First-principles data

With r2SCAN with HSE06 band edges, we obtain for an Y-site vacancy in Al1 O6 Y3 (space group Cmc2₁) (site 8b at 0.19 0.39 0.04, in the growth that favours it most) a formation energy at the VBM for charge state +3 of 3.89 eV, a formation energy at the VBM for charge state +2 of 3.74 eV, a formation energy at the VBM for charge state +1 of 4.24 eV, a formation energy at the VBM for charge state 0 of 5.34 eV, a formation energy at the VBM for charge state -1 of 6.80 eV and a formation energy at the VBM for charge state -2 of 8.69 eV.
Calculations on an O-site vacancy in strontium bismuth tantalum oxide (space group Aea2) (site 4a at 0 0 0.49, in the growth that favours it most) with r2SCAN with HSE06 band edges (remark: further charges may be stable; By its imaginary polar vibration the perfect crystal would distort at 0 K, and these numbers are for the undistorted form) yield a formation energy (EF = Eg/2) of -0.33 eV.
With r2SCAN shifted to the HSE06 gap, we obtain for Al3 Ca1 Eu1 O7 (space group P2₁) a n∞ of 1.71, a high-frequency dielectric constant of 2.93, a refractive index n (λ = 589 nm) of 1.75, a long-wavelength birefringence of 0.034, a birefringence at 589 nm of 0.053 and a reciprocal dispersive power of 21.
Calculations on Al1 Li2 Mn1 S4 (space group P2/m) with r2SCAN shifted to the HSE06 gap yield a calculated absorption onset relative to the band gap of 0.32 eV, an E_onset (direct absorption, α = 10/μm) of 0.99 eV, a direct optical absorption coefficient α at λ = 589 nm of 11 per μm and a η_max of an ideal 0.5 μm thick solar cell (direct transitions only) of 17.5 %.
With HSE, we obtain for bismuth oxytelluride (space group I4/mmm) a lowest zone-center optical phonon frequency (negative if imaginary) of 25.33 cm⁻¹.
With GW (G0W0@HSE06), we obtain for Ag1 Cu1 Ge1 Hg1 S4 (space group I4̄) a VBM quasiparticle weight Z of 0.75 and a renormalisation factor Z at the conduction-band minimum of 0.79.
Calculations on Zn5In2S8 (space group I-4m2) with r2SCAN + SOC yield a valence-band split-off energy of 0.052 eV, a valence-band spin splitting of 0.00 meV and a CB spin splitting of 0.00 meV.
With r2SCAN shifted to the HSE06 gap + SOC, we obtain for defect chalcopyrite HgIn₂Te₄ a n∞ of 3.10, a high-frequency dielectric constant of 9.63, a refractive index n (λ = 589 nm) of 3.97, a long-wavelength birefringence of 0.031, a birefringence at 589 nm of 0.087 and an E_onset (direct absorption, α = 1/μm) of 1.21 eV. Experimentally, HgIn2Te4 (defect stannite, I-42m) has an electronic permittivity of 8.53 (single crystal, along c, 300 K, infrared reflectivity).